At the r²SCAN+rVV10 level, Rb4Ta5W10N20 (space group No. 25) shows an incompressibility of 224 GPa.